Within r2SCAN+U, Ti5Mn3O16 (Cm) is found to have an E_above_hull of 97 meV per atom and a ρ of 4.20 g cm⁻³.

Within r2SCAN+rVV10, C5H8N2O3 (P2_1) is found to have an E_above_hull of 165 meV per atom, a cohesive energy E_c of 4.65 eV atom⁻¹ and a ρ of 1.64 g cm⁻³.

Fe2Mg4LiH13 (P6_3/mmc) was studied in DFT (r2SCAN), where its E_above_hull equals 4 meV per atom, its cohesive energy E_c equals 2.74 eV atom⁻¹ and its ρ equals 2.44 g cm⁻³.

PdRb2Sb2 (Cmcm) was studied in r2SCAN+rVV10, where its E_above_hull equals 0.0 meV per atom, its cohesive energy E_c equals 2.91 eV atom⁻¹, its ρ equals 4.99 g cm⁻³ and its ΔH_f (incl. SOC) equals -0.574 eV atom⁻¹.

HfMgY2O6 (P2_1/c) was studied in DFT (r2SCAN), where its E_above_hull equals 37 meV per atom, its cohesive energy E_c equals 6.99 eV atom⁻¹, its ρ equals 6.54 g cm⁻³ and its ΔH_f (incl. SOC) equals -3.657 eV atom⁻¹.

Within r2SCAN+rVV10, Pr2GeBrCl (P3m1) (remark: 4f levels left out) is found to have an E_above_hull of 7 meV per atom and a ρ of 5.12 g cm⁻³.

Within DFT (r2SCAN), Ag3YSe3 (R-3) is found to have an E_above_hull of 24 meV per atom, a cohesive energy E_c of 3.75 eV atom⁻¹ and a ρ of 6.47 g cm⁻³.

In2SrBa2O6 (I4/mmm) was studied in DFT (r2SCAN), where its E_above_hull equals 0.0 meV per atom, its cohesive energy E_c equals 4.97 eV atom⁻¹ and its ρ equals 6.26 g cm⁻³.

Within r2SCAN+rVV10, C4H6F4Li2N2O11S4 (P-1) is found to have an E_above_hull of 274 meV per atom, a cohesive energy E_c of 4.28 eV atom⁻¹ and a ρ of 2.02 g cm⁻³.

Within r2SCAN+rVV10, OsLa6I10 (P-1) is found to have an E_above_hull of 0.0 meV per atom, a cohesive energy E_c of 4.37 eV atom⁻¹, a ρ of 5.36 g cm⁻³ and a ΔH_f (incl. SOC) of -1.501 eV atom⁻¹.

C12H12MnN10O2 (P2_1/c) was studied in r2SCAN+rVV10, where its E_above_hull equals 231 meV per atom, its cohesive energy E_c equals 4.93 eV atom⁻¹ and its ρ equals 1.74 g cm⁻³.

K2HgPdF6 (P21/c) was studied in DFT (r2SCAN), where its E_above_hull equals 23 meV per atom, its cohesive energy E_c equals 3.29 eV atom⁻¹, its ρ equals 4.76 g cm⁻³ and its ΔH_f (incl. SOC) equals -2.132 eV atom⁻¹.

Within DFT (r2SCAN), Mo2CuSbO8 (C2/c) is found to have an E_above_hull of 4 meV per atom, a cohesive energy E_c of 5.13 eV atom⁻¹, a ρ of 5.73 g cm⁻³ and a ΔH_f (incl. SOC) of -1.756 eV atom⁻¹.

Within DFT (r2SCAN), Ti2CrAg2S6 (C2/m) is found to have an E_above_hull of 39 meV per atom, a cohesive energy E_c of 4.35 eV atom⁻¹ and a ρ of 4.36 g cm⁻³.

Within r2SCAN+U, CuAgRb2F6 (Fm-3m) is found to have an E_above_hull of 14 meV per atom and a ρ of 4.99 g cm⁻³.

C15H10BF2NO (P-1) was studied in r2SCAN+rVV10, where its E_above_hull equals 175 meV per atom, its cohesive energy E_c equals 5.53 eV atom⁻¹ and its ρ equals 1.64 g cm⁻³.

Within r2SCAN+rVV10, Gd2H2BrCl3 (P3m1) is found to have an E_above_hull of 0.0 meV per atom, a cohesive energy E_c of 4.33 eV atom⁻¹ and a ρ of 5.05 g cm⁻³.

When Ag3LiO2 (Ibam) is measured, the density is 7.04 g/cm³. Ag3LiO2 (Ibam) was studied in DFT (r2SCAN), where its E_above_hull equals 0.0 meV per atom, its cohesive energy E_c equals 3.31 eV atom⁻¹ and its ρ equals 7.18 g cm⁻³.

Within r2SCAN+rVV10, Tl5PS4F2 (Amm2) is found to have an E_above_hull of 66 meV per atom, a cohesive energy E_c of 3.36 eV atom⁻¹, a ρ of 6.75 g cm⁻³ and a ΔH_f (incl. SOC) of -0.844 eV atom⁻¹.

Within r2SCAN+rVV10, SnP2S6 (R3) is found to have an E_above_hull of 0.0 meV per atom, a cohesive energy E_c of 3.60 eV atom⁻¹, a ρ of 3.04 g cm⁻³ and a ΔH_f (incl. SOC) of -0.371 eV atom⁻¹.

CsIn2NpI6 (R3) was studied in r2SCAN+U, where its E_above_hull equals 40 meV per atom and its ρ equals 4.42 g cm⁻³.

Within r2SCAN+rVV10, C6H4CsNO3 (P2_1/c) is found to have an E_above_hull of 153 meV per atom, a cohesive energy E_c of 5.26 eV atom⁻¹ and a ρ of 2.48 g cm⁻³.

ScCoCa3O6 (R-3c) was studied in r2SCAN+U, where its E_above_hull equals 0.0 meV per atom and its ρ equals 4.19 g cm⁻³.

Within r2SCAN+rVV10, ScCuKCl6 (C2) is found to have an E_above_hull of 27 meV per atom, a cohesive energy E_c of 3.79 eV atom⁻¹ and a ρ of 2.52 g cm⁻³.